Computed values

CuS8Sc4Y (R3m, No. 160)
functional: r2SCAN shifted to the HSE06 gap
ordinary-ray index of refraction at a wavelength of 589 nm: 2.86
refractive index n in the crystallographic c direction at λ = 589 nm: 2.85

CdI2 on CdPSe3
functional: HSE06 with r2SCAN's spin-orbit shift
calculated band gap Eg of CdPSe3: 2.37 eV
calculated band gap Eg of CdI2: 3.12 eV

KNbS2 (P63/mmc, No. 194), electrons
functional: r2SCAN + spin-orbit coupling
remark: The undoped crystal's own electrons and holes change the coefficient by 10 μV/K or more up to 10¹⁸ per cm³ at 900 K, and the second set's often at heavier doping and lower temperature too. Those values hang on the gap, and on giving electrons and holes the same relaxation time. r2SCAN usually makes a gap too narrow. HSE06 gives these bands a gap of 1.29 eV
Seebeck coefficient at 600 K and a carrier concentration of 1e+18 cm⁻³: -747 μV K⁻¹
Seebeck coefficient at 600 K and a carrier concentration of 1e+19 cm⁻³: -548 μV K⁻¹
Seebeck coefficient at 600 K and a carrier concentration of 1e+20 cm⁻³: -350 μV K⁻¹
Seebeck coefficient at 600 K and a carrier concentration of 1e+21 cm⁻³: -154 μV K⁻¹

AuCaLa2Sr (P4/mmm, No. 123), fixed SrCaLa2Rh cell
functional: SG4
near-Fermi-level density of states (DOS, window half-width ≈ 0.2 eV): 1.379 states/eV per atom

Ga2Rh3Zr (P-3m1, No. 164)
functional: DFT (r2SCAN)
resistivity–mean free path product along the worst axis: 27.8 ×10⁻¹⁶ Ω m²

BMn6Si2 (P-62m, No. 189), (20-21) surface plane
functional: DFT (r2SCAN)
workfunction: 4.13 eV

V0.125In0.875N (P63mc, No. 186), random alloy
functional: DFT (r2SCAN)
atomic volume: 15.1 Å³/atom

Os2Si3 (Pbcn, No. 60)
functional: rev-vdW-DF2
calculated energy band gap: 0.82 eV
lab value: band gap = 2.3 eV (Ru2Si3 type, orthorhombic, 300 K, direct)

AlO4V (F-43m, No. 216), ε_biax = +2% in the (001) plane, all other strains zero
functional: DFT (LDA)
min. optical phonon freq. at Γ (imag. as negative): 98.87 1/cm

Cl6NiPt (R-3, No. 148)
functional: LAK
maximum site-projected spin moment: 1.587 Bohr magnetons

crystalline MoTiN2 on amorphous HfO2 with 7 O/nm² between them
functional: r2SCAN with HSE06 band edges
remark: a learned potential made the glass; doubtful
p-type Schottky barrier height: 2.59 eV

Hf3N8NbZr3 (R-3m, No. 166)
functional: DFT (r2SCAN)
formation energy from the elements: -1.78 eV atom⁻¹

CuKNa4O2Te (P4/mmm, No. 123)
functional: r2SCAN + spin-orbit coupling
valence-band spin splitting: 0.00 meV
coefficient α of the SOC-induced valence-band spin splitting: 0.00 eV Å
SOC-induced conduction-band spin splitting: 0.00 meV
conduction-band spin-splitting constant α: 0.00 eV Å

YF3 (P-3c1)
functional: DD-r2SCANH
calculated largest eigenvalue gap in the neighborhood of the Fermi level: 12.85 eV
calculated energy gap between occupied and unoccupied states: 12.85 eV

C2H5N4Cl (P21)
functional: r2SCAN+rVV10
hole effective mass along a direction 9° from [10−1]: 4.7 m0
mh* along b: 11 m0
hole effective mass at 24° from the normal to the bc plane: 19 m0

NbV4Ru5 (P4/mmm)
functional: DFT (r2SCAN)
logarithmic volume derivative of the magnetic moment: 5.74
K: 251 GPa

Na4Ge2Se5 (P-1), (100) surface, ending in half a plane of Na over Se and Na, from the bulk band edges
functional: hybrid DFT (HSE06)
E_vac − E_CBM: 2.61 eV

Ag3Br2Cl6Re (C2/m, No. 12)
functional: r2SCAN+rVV10
calculated insulating-spin bandgap: 1.16 eV

Si3Y (I4/mmm, No. 139)
functional: DFT (r2SCAN)
ρa(300 K): 35 μΩ·cm
resistivity ρc at T = 300 K: 52 μΩ·cm

La2O2S(0001)/Si(111) interface, lattice match 3
functional: r2SCAN+rVV10 with HSE06 band edges
Ev(La2O2S) - Ev(Si): -2.13 eV
Ec(La2O2S) - Ec(Si): 0.838 eV

ZrTa5C5 (C2/m)
functional: DFT (r2SCAN)
450 nm reflectance: 48 %
550 nm reflectance: 50 %
633 nm reflectance: 49 %
650 nm reflectance: 49 %

IrSi3As2 (P1)
functional: DFT (r2SCAN)
remark: signs depend on the cell's orientation
piezoelectric coefficient e11: -0.12 C/m²
piezoelectric coefficient e12: -0.13 C/m²
piezoelectric coefficient e13: 0.00 C/m²
piezoelectric coefficient e14: 0.06 C/m²
piezoelectric coefficient e15: 0.00 C/m²
piezoelectric coefficient e16: -0.06 C/m²

GeSi8C (R3m), at 4 GPa
functional: MACE-MPA-0 (machine-learned potential)
min. optical phonon freq. at Γ (imag. as negative): 63.70 1/cm

amorphous Si0.77N0.18C0.05 (ρ = 2.630 g/cm³)
functional: r2SCAN+rVV10
remark: a learned potential made the glass; this method failed its lab check; its conductivities tend to be low
Allen-Feldman thermal conductivity at 600 K: 0.923 W/(m·K)

Pt2TaV5 (P-4m2, No. 115)
functional: DFT (r2SCAN)
absorption cross section per unit volume of a small sphere in water from 400 to 700 nm: 11 μm²/μm³
absorption cross section per unit volume of a small sphere in water from 700 to 1350 nm: 2.9 μm²/μm³

MoSSe (P-3m1, No. 164), (0001) surface plane, terminated by Se over Mo, from the bulk band edges
functional: r2SCAN+rVV10
valence band maximum below the vacuum level: 4.81 eV

Ca2Ir3As4 (Fmmm)
functional: DFT (r2SCAN)
Im ε_inter at ħω = 3 eV: 20
Im ε_inter at ħω = 5 eV: 8.1

Nb2TaTe8V (R3m, No. 160)
functional: r2SCAN+rVV10
magnetic moment: 0.29 μ_B/atom

AsGa7N3P3 (Imm2, No. 44)
functional: PET-OMAD-S (machine-learned potential)
formation energy from the elements: -0.28 eV atom⁻¹

C6H12N5NaO5 (P-1, No. 2)
functional: hybrid DFT (HSE06)
calculated direct gap Eg^dir: 3.84 eV
calculated E_gap with SO coupling: 3.81 eV

Cu(111)/In6S7(001)
functional: r2SCAN+rVV10
remark: this method failed a lab check: work of separation
work per unit area to separate the interface into two free surfaces: 1.29 J m-2

B2Pt3Rh3 (Cmcm, No. 63)
functional: DFT (r2SCAN)
density of states at the Fermi level with spin-orbit coupling: 0.66 per eV per atom
cohesive energy with SOC: 5.67 eV atom⁻¹